DFT results

Compound & Symmetry & Theory & Remark & Net magnetic moment [μB per formula unit] \\
\hline
Ca-Pt-Zn compound CaPt12Zn3 & Im-3m & r2SCAN & - & 0.00 \\
barium vanadium selenide (Ba2V2Se5) & P-1 & r2SCAN & the magnetic order is undecided & 3.00 \\
calcium yttrium selenide (CaY2Se4) & Imma & r2SCAN & - & 0.00 \\
tennantite (Cu12As4S13) & - & r2SCAN+rVV10 & the magnetic order is undecided & 1.72 \\
Heusler MnCo2Ge & - & r2SCAN+SOC & - & 5.02 \\
Co3PtCu3 & R3m & r2SCAN & another spin order may be lower & 5.83 \\
sodium strontium oxide (Na2Sr2O3) & R-3m & r2SCAN+rVV10 & - & 0.00 \\
Hf8C3N2 & C2/m & r2SCAN & - & 0.00 \\